Computed values

half-Heusler NiSbTi | DFT-r2SCAN | unit-cell volume 207.6 Å³ | number of formula units Z 4
BaCdAsF in P4/nmm | optB88-vdW | unit cell volume 193.7 Å³ | number of formula units Z 2
Ge4Mg3Na6Se12 in No. 3 | DFT-r2SCAN | unit cell volume 603.2 Å³ | number of atoms in the cell 25 | volume per atom 24.13 Å³
Ni2Si in Fm-3m | DFT (LDA) | unit cell volume (12 atoms) 141.6 Å³ | volume per atom 11.80 Å³
PSTi in No. 71 | DFT-PBEsol | cell volume V (Z = 4) 178.2 Å³ | volume per atom 14.85 Å³
Al2PtRu3Ti2 in No. 119 | DFT-r2SCAN | volume of the conventional unit cell 223.8 Å³ | number of atoms in the cell 16
Bi3Cl2O4Tl in No. 123 | r2SCAN+rVV10 | unit cell volume 392.8 Å³ | number of atoms in the cell 20 | volume per atom 19.64 Å³
Zn2Cd4SeTe5 in Pmm2 | SevenNet-0+D3(BJ) (machine-learned potential) | unit cell volume (Z = 1) 376.5 Å³
Rh2Co3Al5 in P-6m2 | DFT-PBE | volume of the conventional unit cell (Z = 1) 140.1 Å³
Al3As3Ga4Sb4 in No. 44 | DFT-r2SCAN | cell volume 738.9 Å³ | number of atoms in the cell 28
Al3Ge2KO9 in No. 194 | DFT-r2SCAN | volume of the unit cell 375.3 Å³ | number of formula units Z 2
OZr3 in No. 167 | MACE-MPA-0 (machine-learned potential) | cell volume (hexagonal axes) 444.2 Å³ | number of formula units Z 6